Simulation summary

Within r²SCAN+rVV10, Hg2SnBr6 (space group P-1) is found to have a volume of the conventional unit cell (9 atoms) of 267.3 Å³.